DFT results

Si₃As₄ in Fd3̄m, #227 by OFR2 => atomic volume 20 Å3/atom
Ni₃P₂ in P4̄m2, #115, +1% uniaxial strain along [100] by PBEsol => atomic volume 12 Å3/atom
RbPbMn2Cl8 in P-3 by r2SCAN+U+rVV10 => atomic volume 28 Å3/atom
NaAuS₂ in P4/mbm, #127 by PBEsol => atomic volume 21 Å3/atom